Simulation summary

We ran DFT (r2SCAN) on cubic SRO (remark: not the ground state) and found that its unit cell volume (Z = 1) is 61.71 Å³ and its volume per atom is 12.34 Å³.
When V8MoWAl2 in I4/mmm, #139 is calculated with r2SCAN+SOC, the unit cell volume is 334.2 Å³ and the number of formula units Z is 2.